Calculated properties

1. Sr2Rh4PtB4 (strontium rhodium platinum boride) (#69): r2SCAN meta-GGA ħω_p 2.33 eV, Fermi-surface rms average of v_F 5.69 ×10⁵ m/s, ρλ 54.1 ×10⁻¹⁶ Ω m², minimum plasma energy ħω_p 1.77 eV, maximum plasma frequency 2.61 eV, ρλ along the most favorable axis 43.5 ×10⁻¹⁶ Ω m²
2. SiC (#220): r2SCAN meta-GGA bulk modulus K 221 GPa [experimental value: SiC (phase not stated): bulk modulus = 226 GPa (ceramic, ultrasonic pulse-echo)]
3. La3Cu7Si4 (C2/m): r2SCAN meta-GGA average volume per atom 17 Å3/atom
4. intermetallic Ca6Ni2Sn (#71): r2SCAN meta-GGA average volume per atom 28 Å3/atom